Simulation summary

hexagonal WN (space group P-6m2, #187) | r2SCAN | volume of the unit cell (Z = 1) 20.36 Å³
PtSe2 (space group Pa-3, #205) | PBEsol | volume of the unit cell 232.4 Å³ | number of formula units Z 4